First-principles data

K₂PbZrSe₄ (space group P2/m), substitutional phosphorus impurity at the selenium site (6-fold site), 1-in-16 replacement by HSE06 hybrid DFT (remark: doubtful: it includes the strain energy of another functional's geometry) -> substitutional energy 2.10 eV